Calculated properties

In2AlCrO6 (space group R3)
functional: r2SCAN+U and HSE06
ν of the strongest IR band: 451 cm^-1
I$_{IR}$ of the strongest band: 2186 km/mol
total infrared absorption intensity: 7941 km/mol
maximum polar LO phonon wavenumber: 721 cm^-1

AgCoS$_2$ (space group R$\bar{3}$m, No. 166)
functional: r²SCAN
ν of the strongest IR band: 401 cm^-1
I$_{IR}$ of the strongest band: 32.8 km/mol
total infrared absorption intensity: 64.2 km/mol
maximum polar LO phonon wavenumber: 408 cm^-1

CaMn3(P2O7)2 (space group P21/c)
functional: r2SCAN+U and HSE06
ν of the strongest IR band: 1000 cm^-1
I$_{IR}$ of the strongest band: 1363 km/mol
total infrared absorption intensity: 14993 km/mol
maximum polar LO phonon wavenumber: 1230 cm^-1

Fe(H2PO4)3 (space group R-3c)
functional: r2SCAN+U and HSE06
ν of the strongest IR band: 3619 cm^-1
I$_{IR}$ of the strongest band: 3402 km/mol
total infrared absorption intensity: 16226 km/mol
maximum polar LO phonon wavenumber: 3642 cm^-1

NdZnPO (space group R$\bar{3}$m, No. 166)
functional: r²SCAN
ν of the strongest IR band: 274 cm^-1
I$_{IR}$ of the strongest band: 948 km/mol
total infrared absorption intensity: 3269 km/mol
maximum polar LO phonon wavenumber: 533 cm^-1

Zn$_2$GeF$_8$ (space group C2/m, No. 12)
functional: r²SCAN
ν of the strongest IR band: 593 cm^-1
I$_{IR}$ of the strongest band: 485 km/mol
total infrared absorption intensity: 2707 km/mol
maximum polar LO phonon wavenumber: 677 cm^-1

β-Bi$_2$O$_3$
functional: r²SCAN
ν of the strongest IR band: 271 cm^-1
I$_{IR}$ of the strongest band: 730 km/mol
total infrared absorption intensity: 5345 km/mol
maximum polar LO phonon wavenumber: 646 cm^-1

PbSb$_2$Te$_4$ (space group R$\bar{3}$m, No. 166)
functional: r2SCAN+rVV10 and r2SCAN
ν of the strongest IR band: 55 cm^-1
I$_{IR}$ of the strongest band: 3578 km/mol
total infrared absorption intensity: 5691 km/mol
maximum polar LO phonon wavenumber: 163 cm^-1

GdRuO$_4$ (space group P$\bar{1}$, No. 2)
functional: r2SCAN and HSE06
ν of the strongest IR band: 414 cm^-1
I$_{IR}$ of the strongest band: 1229 km/mol
total infrared absorption intensity: 10821 km/mol
maximum polar LO phonon wavenumber: 777 cm^-1

CsHS$_2$O$_7$ (space group P$\bar{1}$, No. 2)
functional: r²SCAN
ν of the strongest IR band: 2797 cm^-1
I$_{IR}$ of the strongest band: 3366 km/mol
total infrared absorption intensity: 8470 km/mol
maximum polar LO phonon wavenumber: 2875 cm^-1

Ca2ZnSb2 (space group Cmc21)
functional: r2SCAN+rVV10 and r2SCAN
ν of the strongest IR band: 170 cm^-1
I$_{IR}$ of the strongest band: 378 km/mol
total infrared absorption intensity: 1410 km/mol
maximum polar LO phonon wavenumber: 246 cm^-1

CaCoOS (space group P63mc)
functional: r2SCAN and HSE06
ν of the strongest IR band: 372 cm^-1
I$_{IR}$ of the strongest band: 694 km/mol
total infrared absorption intensity: 1839 km/mol
maximum polar LO phonon wavenumber: 658 cm^-1